Simulation summary

| Formula | Symmetry | Functional | Result |
|---|---|---|---|
| Rb₂ScAlF₄Cl₄ | I4/mmm | SG4 | volume of the conventional unit cell (Z = 2) 503.7 Å³; volume per atom 20.99 Å³ |
| Ga₂SbAs | Pmn2₁ | r²SCAN+rVV10 | volume of the conventional unit cell (8 atoms) 202.7 Å³ |
| RbGeI₃ | Pnma | r²SCAN+rVV10 | volume of the conventional unit cell (20 atoms) 760.0 Å³ |
| hauerite (MnS₂) | Pa-3 | r2SCAN | volume of the conventional unit cell (Z = 4) 222.1 Å³ |
| Sr₂CuIn₃ | Cm | PET-OMat-S (machine-learned potential) | volume of the conventional unit cell (Z = 2) 336.8 Å³ |
| MgCdZn2Se4 | Pm | PET-MAD-S 1.6+D3(BJ) (machine-learned potential) | volume of the conventional unit cell 197.2 Å³; number of formula units Z 1; volume per atom 24.65 Å³ |
| Ag2CoSn | P63/mmc | MACE-MPA-0 (machine-learned potential) | volume of the conventional unit cell 141.6 Å³; number of atoms in the cell 8 |
| D019 Ti₃Ga | P6₃/mmc | PET-OMat-S (machine-learned potential) | volume of the conventional unit cell 130.9 Å³; number of formula units Z 2 |
| IrCoGeSi | Pmn2₁ | optB86b-vdW | volume of the conventional unit cell 111.4 Å³; number of atoms in the cell 8 |
| Si₃CGe₂ | Cm | PBEsol | volume of the conventional unit cell 410.8 Å³; number of formula units Z 4 |
| Na₂Te | Fm-3m | r²SCAN+rVV10 | volume of the conventional unit cell 381.5 Å³; number of atoms in the cell 12 |
| WMo₂Se₂Te₄ | P3m1 | LDA | volume of the conventional unit cell 207.8 Å³; number of formula units Z 1; volume per atom 23.09 Å³ |